r²SCAN+U gives Cs2VF4 [I4/mmm] a mean spins with what they induce (V) of 3 μB.